DFT results

| compound | symmetry | case | theory | remark | work function Φ [eV] |
|---|---|---|---|---|---|
| (111)-oriented Y2FeRu surface | I4/mmm | - | r2SCAN meta-GGA | - | 2.82 |
| iron trialuminide (FeAl3) | P4_2/mnm | (111) slab, outermost layer 2 Al, subsurface Fe | r2SCAN meta-GGA | - | 4.49 |
| AuSnBi | P3m1 | (11-20) surface, 8.4 Å film | r2SCAN meta-GGA | - | 4.31 |
| (11-20)-oriented MgSc4AgZn2 surface | R-3m | slab thickness = 11.9 Å | HSEsol | - | 3.92 |
| VZnGa2 | I-4m2 | (100) surface, 5.4 Å film | DFT (PBEsol) | - | 4.36 |
| (100)-oriented enargite Cu3AsS4 surface | - | outermost layer CuAsS2, subsurface Cu2S2 | r2SCAN meta-GGA | - | 5.61 |
| PtTa2S2Se4 | - | P substituting for Se (3-fold site) in a sheet, 8.33% P | r2SCAN meta-GGA | doubtful | 5.48 |
| (10-14)-oriented TiTaC2 surface | R-3m | - | r2SCAN+rVV10 | - | 3.82 |
| (100)-oriented UIr2Si2 surface | P4/nmm | slab thickness = 4.1 Å | DFT (PBEsol) | not the ground state | 3.62 |
| (100)-oriented Nb7Ru surface | I4/mmm | slab thickness = 9.1 Å | HSE06 hybrid DFT | - | 4.52 |
| Ni2ZnGa | Fm-3m | (110) surface, no spin | r2SCAN meta-GGA | - | 4.88 |
| (131)-oriented Ti4Ta2C5 surface | C2/m | outermost layer Ti4Ta2C5, subsurface Ti4Ta2C5 | r2SCAN meta-GGA | - | 3.86 |
| (100)-oriented LaCu2Sb2 surface | P4/nmm | - | r2SCAN+rVV10 | - | 3.99 |
| (0001)-oriented NiFe5O8 surface | R-3m | outermost layer Ni, subsurface Fe | r2SCAN meta-GGA | - | 3.00 |
| CoNi2Al2 | - | (001)-oriented slab, approximately 7 Å thick, indexed in the ordered unit cell, with Cu on the outermost Ni sites | PBEsol+SOC | - | 4.62 |
| (110)-oriented fluorite europium(II) fluoride surface | - | outermost layer EuF2, subsurface EuF2 | r2SCAN meta-GGA | - | 1.78 |
| Ba3Cu4Sb4 | C2/m | (601) surface | r2SCAN meta-GGA | - | 3.43 |
| EuMgPb | Pnma | (101) surface, ending in Pb over Eu | r2SCAN meta-GGA | - | 3.10 |
| (111)-oriented MnCu7 surface | Fm-3m | outermost layer 4 Cu, subsurface MnCu3 | r2SCAN meta-GGA | - | 4.78 |
| (0001)-oriented Sc2Ni3Si surface | P6_3/mmc | outermost layer 3 Ni, subsurface Sc | r2SCAN meta-GGA | - | 4.60 |
| (011)-oriented Co2CuGe2 surface | Pmma | - | r2SCAN meta-GGA | - | 4.76 |
| triiron silicide (Fe3Si) | P6_3/mmc | (0001) slab, slab thickness = 6.1 Å | r2SCAN meta-GGA | doubtful | 4.77 |
| Li2LaTa2O7 | I4/mmm | (100) surface | r2SCAN meta-GGA | - | 1.67 |
| (331)-oriented Hf2MoIn surface | Fm-3m | - | r2SCAN meta-GGA | - | 4.23 |